crystal; space group; method; remark; result
FeBrCl; P63mc; r2SCAN+rVV10; the magnetic order is undecided; net magnetic moment 0.00 μB/formula unit
RuHfSi; P-62m; r2SCAN meta-GGA; -; total magnetic moment 0.00 μB/formula unit
As2O5; C2/c; r2SCAN+rVV10; -; magnetic moment per formula unit 0.00 μB
Ni2LuB2C; I4/mmm; GGA-PBEsol; -; total spin moment per formula unit 0.00 μB
Co5Hf; F-43m; HSE06 hybrid DFT; -; magnetic moment per formula unit 8.07 μB
K5Te3; I4/m; r2SCAN+rVV10; -; magnetic moment per formula unit 0.00 μB
half-Heusler BiNiHo; -; r2SCAN meta-GGA; other calculations of this phase find no net moment; net magnetic moment 3.79 μB per formula unit
V17S32; C2/m; GGA-PBEsol; the magnetic order is undecided; total spin moment per formula unit 1.29 μB
TcVNiO7; R-3; r2SCAN+U+rVV10; -; total spin moment 0.00 μB per formula unit
Ag2ReSc2; I4/mmm; r2SCAN meta-GGA; -; magnetic moment per formula unit 0.00 μB
CaYSi2Te6; P21; r2SCAN+rVV10; -; total spin moment 0.00 μB/formula unit
Co4Ir2MoNb; Cmmm; GGA-PBEsol; -; magnetic moment per formula unit 0.27 μB